Task: estimate the r²SCAN+rVV10 result for Pt17GeO36(10-10) surface [P-3m1, trigonal].
Answer: specific surface energy 2.29 J/m^2

Q: What does GGA-PBEsol give for B2NP [I-42d, tetragonal]?
A: The V/N is 8.5 Å3/atom.